Compound  Symmetry  System  Theory  Remark  Result
Sn3Ge5  Cm  -  MACE-MPA-0 (machine-learned potential)  -  lowest optical-branch frequency at the BZ center (negative for an imaginary mode) 47.16 cm⁻¹
CdS (cadmium sulfide)  P6<sub>3</sub>mc, no. 186  S-on-Cd antisite defect (SCd), Wyck. 2b, frac. coords. 1/3 2/3 0.25  r2SCAN+rVV10 with HSE06 band edges  -  trap level E<sub>t</sub> − E<sub>v</sub> (2+/+) 0.16 eV; trap depth E<sub>c</sub> − E<sub>t</sub> (2+/+) 2.02 eV; trap level E<sub>t</sub> − E<sub>v</sub> (+/0) 0.74 eV; trap depth E<sub>c</sub> − E<sub>t</sub> (+/0) 1.44 eV; trap level E<sub>t</sub> − E<sub>v</sub> (0/-) 1.74 eV; trap depth E<sub>c</sub> − E<sub>t</sub> (0/-) 0.44 eV
Sr<sub>2</sub>YTaO<sub>6</sub> (strontium yttrium tantalum oxide)  I4/m, no. 87  -  r2SCAN meta-GGA  has imaginary modes  optical permittivity ε<sub>opt</sub> 4.05; RI 2.01; birefringence magnitude 0.029; sub-gap reflectivity R 0.113; electronic contribution to the polarizability 17.0 Å³ per formula unit; maximum polar-mode LO frequency ω<sub>LO</sub> 741 cm⁻¹
Ca<sub>2</sub>SiS<sub>4</sub>  Pnma, no. 62  S vacancy (VS), crystallographic site 8d, x/a = 0.17, y/b = 0.54, z/c = 0.27  r2SCAN with HSE06 band edges  further charges may be stable  full width at half maximum of the emission band at room temperature for electron capture at charge +1 0.60 eV